First-principles data

We ran r²SCAN on Cu5SnGe (space group P4/mmm) and found that its C11 is 181 GPa, its C12 is 73.6 GPa, its C13 is 105 GPa, its C33 is 164 GPa, its C44 is 50.3 GPa and its C66 is 20.3 GPa.
We ran r²SCAN on intermetallic CrPt12Sn3 (space group P4/mmm) and found that its Fermi-level density of states is 0.76 per eV per atom.
We ran r²SCAN+D3(BJ) on Mg incorporated on the Ca sublattice (6-fold site) in Ca4PdO6 (calcium palladium oxide) (space group R-3c) (1 of 16 replaced) and found that its computed widest gap in the density of states around EF is 2.339 eV and its computed E_LUMO − E_HOMO is 2.339 eV.
We ran r²SCAN on Ca3ScCu4 (space group P4/mmm) and found that its computed electronic band gap is 0.00 eV.
We ran GGA-PBEsol on ordered AgIn0.5Ga0.5Te0.5Se1.5 (space group P1) and found that its vt (polycrystal) is 1.658 km s⁻¹ and its Debye temperature derived from elastic moduli is 185.1 K.
We ran r²SCAN on C at a substitutional site adjacent to an interstitial F atom in diamond cubic Si and found that its metastable E(+/0) - E_VBM is 0.69 eV and its metastable E(0/-) - E_VBM is 0.51 eV.
We ran BEEF-vdW on TaNi2 (space group P6/mmm) and found that its average DOS within approximately ±0.2 eV of the Fermi level is 1.245 states/eV per atom and its mean magnitude of the group velocity on the Fermi surface is 3.460 10⁵ m/s.
When C5H12ClNO2 (space group P2_1) is calculated with r²SCAN+rVV10, the isochoric specific heat capacity (298 K) is 1.21 kJ/(kg K).
We ran r²SCAN on intermetallic HfTa3V8 (space group P3m1) and found that its incompressibility is 194 GPa.
We ran r²SCAN + spin-orbit coupling on Ba5As2OS (space group Cmc21) (remark: The undoped crystal's own electrons and holes change the coefficient by 10 μV/K or more up to 10¹⁸ per cm³ at 900 K, and the second set's often at heavier doping and lower temperature too. Those values hang on the gap, and on giving electrons and holes the same relaxation time. r2SCAN usually makes a gap too narrow. HSE06 gives these bands a gap of 1.12 eV) and found that its Seebeck coefficient along a at zero doping and T = 600 K is 62 uV/K, its Seebeck coefficient along a at zero doping and T = 900 K is -12 uV/K, its undoped thermopower at 600 K with ∇T along b is 403 uV/K, its undoped thermopower at 900 K with ∇T along b is 349 uV/K, its thermoelectric power of the undoped crystal parallel to the c axis at 600 K is -429 uV/K and its thermoelectric power of the undoped crystal parallel to the c axis at 900 K is -368 uV/K.
We ran r²SCAN on ZrRh4Ir (space group Cmmm) and found that its magnetization M is 0.00 μB/atom.
When Y3SnTe2 (space group C2/c) is calculated with r²SCAN+rVV10, the average QTAIM charge of Y is 1.68 e, the average QTAIM charge of Sn is -2.04 e and the average QTAIM charge of Te is -1.50 e.
When Hf3CoAl3Si2 (space group P-62m) is calculated with r²SCAN, the mean interband ε″ (800–2500 nm) is 29.
We ran r²SCAN+rVV10 with HSE06 band edges on P-4m2 CdZnTe2(100) [zincblende (110)] on F-43m GaP(110) and found that its valence band offset of CdZnTe2 with respect to GaP is 0.15 eV and its conduction band offset of CdZnTe2 with respect to GaP is -0.54 eV.
When Zr3N4 (zirconium nitride) (space group R-3m) is calculated with HSE, the computed smallest valence-to-conduction band gap at the same k-point is 2.085 eV. Measurements on Zr3N4 (cubic (c-Zr3N4), I-43d) find a band gap of 1.6 eV.
We ran r²SCAN+rVV10 on K6Br3Cl2F (space group C2/m) and found that its energy spacing of the two uppermost valence bands is 0.00 eV.
When ordered Ta0.5Nb1.5GaC (space group P3m1) is calculated with r²SCAN (remark: metallic, and in good metals electrons carry most of the heat), the B/G is 1.68, the longitudinal elastic wave velocity (vl) is 6.21 km s⁻¹, the transverse sound velocity is 3.58 km s⁻¹, the Debye velocity is 3.97 km s⁻¹, the Debye temperature is 486 K and the κ_min is 1.3 W/(m K).
We ran r²SCAN+U+rVV10 on FeSn2O2Cl2 (space group C2/m) and found that its energy above the hull (EAH) is 0.0 meV atom⁻¹, its density is 4.84 g/cm^3 and its ΔHf (incl. SOC) is -1.391 eV atom⁻¹.
We ran r²SCAN+rVV10 on a hexagonal WC (10-10)/cubic AcH2 (110) junction and found that its work of separation (WoS) is 2.17 J m⁻², its shortest interatomic distance across the interface is 2.53 Å and its work function of WC minus that of AcH2 is 3.69 eV.
When InSn(BF4)F2 (space group C2) is calculated with r²SCAN+rVV10, the linear pressure coefficient of Eg is -874 meV/GPa, the computed dE_g/d ln V is 5.29 eV and the B is 6.1 GPa.
When a random substitutional alloy of La2Sn1.5Zr0.5O7 (space group Fd-3m) is calculated with r²SCAN, the formation energy from the elements is -3.06 eV atom⁻¹.
We ran LDA on Y2NbVO8 (yttrium niobium vanadium oxide) (space group I-4m2) (remark: doubtful: it includes the strain energy of another functional's geometry) and found that its ΔE_mix vs. I41/amd YVO4 and I41/amd YNbO4 is 2.292 meV atom⁻¹.
We ran r²SCAN on Na4CoIr3S8 (sodium cobalt iridium sulfide) (space group R-3m) and found that its conduction-band effective mass parallel to the ab plane is 0.69 m₀ and its electron effective mass along c is 0.98 m₀.
When YPd4Au3 (space group Pmma) is calculated with r²SCAN, the average QTAIM charge of Y is 1.79 e, the average QTAIM charge of Pd is -0.22 e and the average QTAIM charge of Au is -0.31 e.